Crystal; Space group; System; Functional; Remark; Result
FeCo6Ga3; P21/m; -; DFT-r2SCAN; -; "Fe 3d orbital occupancy per atom 6.6; normalized first moment of the occupied Fe 3d projected density of states about EF -3.35 eV; Co 3d orbital occupancy per atom 7.8; normalized first moment of the occupied Co 3d projected density of states about EF -2.44 eV; Ga 4s orbital occupancy per atom 1.1; normalized first moment of the occupied Ga 4s projected density of states about EF -7.71 eV"
potassium barium plutonium oxide (K3Ba2PuO6); C2/m; -; DFT-HSE06; -; theoretical Eg 3.1 eV
molybdenum iron boride (MoFeB); Pnma; -; DFT-r2SCAN; -; "normalized volume derivative of the magnetic moment, (V/M)(dM/dV) 2.07; bulk modulus 263 GPa"
rubidium actinium indium oxide (Rb4Ac3InO8); R-3m; -; DFT-r2SCAN; -; "In–O nearest-neighbor distance 2.35 Å; Ac–O nearest-neighbor distance 2.49 Å; Rb–O nearest-neighbor distance 2.94 Å"
Fe2CoPt3; Cmmm; -; DFT-r2SCAN; -; mean atomic volume 14 Å^3/atom
Hg3Mg3Se5Te; P3m1; -; MACE-MPA-0 (machine-learned potential); without LO-TO splitting; highest-frequency Γ mode without LO–TO splitting 281 cm⁻¹
Sr3MgGe2O8; C2/c; -; DFT-r2SCAN; -; "Ge–O nearest-neighbor distance 1.73 Å; Mg–O nearest-neighbor distance 2.05 Å; Sr–O nearest-neighbor distance 2.39 Å"
monoclinic hafnium oxide; P21/c; Ca-Si pair (Ca(Hf)–Si(Hf)); DFT-r2SCAN; "the host may rearrange around Ca_Hf–Si_Hf(+1); a lower state of Ca_Hf–Si_Hf(+1) may be missing; the host may rearrange around Ca_Hf(0)"; complex binding energy for Ca(Hf)[0] + Si(Hf)[+] ⇌ (Ca(Hf)-Si(Hf))[+] (isolated defects minus complex) 1.23 eV